Simulation summary

When Mg4As2O (space group #139) is calculated with r2SCAN meta-GGA, the elastic constant C11 is 166 GPa, the elastic constant C12 is 28.2 GPa, the elastic constant C13 is 53.7 GPa, the elastic constant C33 is 147 GPa, the elastic constant C44 is 53.1 GPa and the elastic constant C66 is 54.0 GPa.

When CaFeVO5 (space group C2/c) is calculated with r2SCAN+U, the mass density is 3.82 g/cm^3 and the decomposition energy (negative if stable) is 33 meV/atom.

When Y4IrZn3 (space group #123) is calculated with r2SCAN meta-GGA, the Y 4d partial density of states at the Fermi level per eV per Y atom is 0.88, the Ir 5d partial density of states at the Fermi level per eV per Ir atom is 0.57 and the Zn 3d partial density of states at the Fermi level per eV per Zn atom is 0.017.

When a vacant cadmium site in CdSbS2Cl (space group #62) (under the most favorable growth conditions for the defect) is calculated with r2SCAN with HSE06 band edges, the ΔEf(q = +2) with the Fermi energy at the VBM is -0.01 eV and the ΔEf(q = -2) with the Fermi energy at the VBM is 2.89 eV.

We ran r2SCAN meta-GGA on Sr3NpO6 (space group #148) and found that its convex hull distance ΔE_hull is 0.0 meV/atom, its cohesive energy per atom is 5.94 eV/atom, its mass density is 5.71 g/cm^3 and its formation energy per atom including spin-orbit coupling is -3.288 eV/atom. Experiment gives Sr3NpO6 (phase not stated) a formation enthalpy of -3125.8 kJ/mol (single crystal, 298 K).

We ran r2SCAN+rVV10 on the (10-10) surface of La3MgBi5 (space group P63/mcm) and found that its surface energy is 0.64 J m-2.

When Ir2VSi (space group #123) is calculated with r2SCAN meta-GGA, the Re εr at 633 nm wavelength is 20 and the dielectric loss factor ε″ at 633 nm wavelength is 20.

We ran r2SCAN+rVV10 on Tl2Sn2S3 (space group #15) and found that its elastic constant C11 is 37.6 GPa, its elastic constant C12 is 13.1 GPa, its elastic constant C13 is 19.8 GPa, its elastic constant C22 is 38.2 GPa, its elastic constant C23 is 14.4 GPa and its elastic constant C33 is 50.0 GPa.

We ran r2SCAN meta-GGA on Pb2MgWO6 (space group #225) (remark: has imaginary modes) and found that its largest imaginary phonon frequency is -125 cm-1 and its ω_max is 849 cm-1.

We ran r2SCAN meta-GGA on Sc2Pd3Ga5 (space group #36) and found that its minimum Pd–Ga interatomic distance is 2.49 Å, its minimum Sc–Pd interatomic distance is 2.80 Å and its minimum Sc–Ga interatomic distance is 2.88 Å.

We ran r2SCAN meta-GGA on VCrCo (space group #129) and found that its V 3d orbital occupancy per atom is 3.9, its occupied V 3d band center relative to the Fermi level is -2.43 eV, its Cr 3d orbital occupancy per atom is 5.1, its occupied Cr 3d band center relative to the Fermi level is -2.40 eV, its Co 3d orbital occupancy per atom is 7.7 and its occupied Co 3d band center relative to the Fermi level is -3.16 eV.

We ran r2SCAN with HSE06 band edges on iron incorporated on the gallium sublattice in ordered Ga0.25Al0.75N (space group #215) and found that its double donor level (2+/1+) above Ev is 0.38 eV, its double donor level (2+/1+) below Ec is 4.25 eV, its donor level (1+/0) above Ev is 0.93 eV, its donor level (1+/0) below Ec is 3.70 eV, its acceptor level (0/1-) above Ev is 3.73 eV and its acceptor level (0/1-) below Ec is 0.90 eV.